Calculated properties

FeCo3Ir (C2/m) by r²SCAN -> unit cell volume 239.6 Å³, number of formula units Z 4
Lu<sub>2</sub>ScAlO<sub>6</sub> (C2/m) by HSE -> cell volume V 221.5 Å³, number of atoms in the cell 20